We ran r2SCAN meta-GGA on hexagonal LiCl (P63mc) and found that its incompressibility is 26 GPa. When LiCl (Fm-3m) is measured, the bulk modulus is 31.8 GPa (adiabatic). We ran r²SCAN+rVV10 on orthorhombic CaSr2S3 (Immm) and found that its incompressibility is 57 GPa. When orthorhombic Sn2MgCaO6 (Pmn21) is calculated with MACE-MPA-0 (machine-learned potential), the incompressibility is 152 GPa. We ran r²SCAN+U on YNi2SbO6 (R3) and found that its incompressibility is 170 GPa. When rhombohedral Al3Ga2P2As3 (R3m) is calculated with PET-MAD-S 1.6 (machine-learned potential), the incompressibility is 71 GPa. We ran r2SCAN meta-GGA on monoclinic Sn2PtMg2 (C2/m) and found that its incompressibility is 58 GPa. When monoclinic PdSrGe (P21/c) is calculated with r2SCAN meta-GGA, the incompressibility is 52 GPa. We ran r2SCAN meta-GGA on CsCl-type OsTi and found that its incompressibility is 264 GPa. When monoclinic HgCd2BeMg2S6 (Pm) is calculated with PET-OMat-S (machine-learned potential), the incompressibility is 57 GPa. When rhombohedral CuKF6 (R-3) is calculated with HSE06 hybrid DFT, the incompressibility is 13 GPa. When orthorhombic Co2SiO4 (Pnma) is calculated with r²SCAN+U, the incompressibility is 148 GPa. Experiment gives Co2SiO4 (Pnma) a bulk modulus of 148 GPa (olivine, single crystal, 298 K, adiabatic). We ran r2SCAN meta-GGA on rhombohedral ZnSnS2O8 (R-3) and found that its incompressibility is 71 GPa.